According to DFT (r2SCAN), Ir2Na2S6Sn (C2/m) has a m* of holes at 8° from the normal to (100) of 0.91 m0, a b-axis hole mass m_h,b of 1.3 m0 and a valence-band hole effective mass at an angle of 8° to c of 5.8 m0.

According to DFT (r2SCAN), BaCu3 (R-3m) has a D(E_F) of 0.41 per eV per atom.

At the r²SCAN shifted to the HSE06 gap level, CaBiO3 (C2/m) shows a zero-frequency electronic refractive index of 2.43, a clamped-ion dielectric permittivity ε(∞) of 5.89, a n(589 nm) of 3.34, a long-wavelength Δn of 0.113, an optical birefringence at 589 nm of 0.822 and a direct absorption edge (α = 1 μm⁻¹) of 2.03 eV.

At the r²SCAN shifted to the HSE06 gap level, Ba4CaO15Zr5 (P4/m) shows a zero-frequency electronic refractive index of 2.02, a clamped-ion dielectric permittivity ε(∞) of 4.09, a n(589 nm) of 2.06, a long-wavelength Δn of 0.001, an optical birefringence at 589 nm of 0.001 and an Abbe's number of 36.

At the r²SCAN+rVV10 with HSE06 band edges level, a cubic Cs2GeF6(111)/InSe(0001) (P63/mmc) junction shows a VBO (Cs2GeF6 − InSe) of -4.06 eV and a CBO (Cs2GeF6 − InSe) of 3.62 eV.

According to r²SCAN+rVV10, Bi substituting for Si in CuSiO3 (Pmma) (1 in 6) (remark: not the ground state; doubtful: two programs disagree under rVV10) has a net spin magnetic moment per cell of 5 μB.

According to DFT (r2SCAN), AsCr5Rh6 (Immm) has a stiffness coefficient c44 of 138 GPa, a stiffness coefficient c55 of 130 GPa and a stiffness coefficient c66 of 140 GPa.

At the DFT (PBEsol) level, the (0001) surface of Ta3AsS6 (P63/mcm) shows an E_surf of 0.36 J m⁻².